CuCr2Se4 (Fd-3m); PBE; conventional cell volume 1125 Å³; number of atoms in the cell 56; volume per atom 20.09 Å³
CoRu3 (Pm-3m); PBE; conventional cell volume 51.97 Å³; number of formula units Z 1
ScNbMoO7 (R3); r2SCAN; conventional cell volume (hexagonal axes) 621.0 Å³; number of formula units Z 3
HgCdSi2As4 (I-4); r2SCAN; conventional cell volume 1151 Å³; number of formula units Z 6